Formula & Symmetry & Method & Sommerfeld coefficient γ [mJ/(mol K²)] \\
\hline
tetragonal In$_4$PS$_3$ & I4/mmm & PBEsol with the coupling to phonons & 10.76 \\